Ba7 H12 I2 (No. 174) was studied in HSE06, where its calculated VBM–CBM gap equals 4.1 eV.

Sr4OSe3 (Pmmm) was studied in HSE06, where its calculated VBM–CBM gap equals 2.7 eV.

Within HSE06, Si1 Ta2 Te4 (No. 14) is found to have a calculated VBM–CBM gap of 0.3 eV.

Within HSE06+D3(BJ), TaMoS2Se2 (P2/m) is found to have a calculated VBM–CBM gap of 0.0 eV.

Within HSE06, Bi4 Co6 O19 (No. 146) is found to have a calculated VBM–CBM gap of 0.0 eV.

C10H13O11Pr (No. 2) was studied in HSE06 (remark: 4f levels left out), where its calculated VBM–CBM gap equals 4.3 eV.

Within HISS, Ga1 In3 N3 Sb1 (No. 160) is found to have a calculated VBM–CBM gap of 0.0 eV.

Ca2 Hf1 Ir4 Sc3 (No. 21) was studied in r²SCAN, where its calculated VBM–CBM gap equals 0.0 eV.

Within HSE06, Ag1 Ba2 Cu1 O8 (No. 1) is found to have a calculated VBM–CBM gap of 2.3 eV.

Within rev-vdW-DF2, Ge1 Ni1 S3 (No. 162) is found to have a calculated VBM–CBM gap of 0.0 eV.

Within GW (G0W0 from r2SCAN), In7 Te10 (No. 155) is found to have a calculated VBM–CBM gap of 1.9 eV.

Within r²SCAN, ordered Hf0.5Zr0.5N (No. 123) is found to have a calculated VBM–CBM gap of 0.0 eV.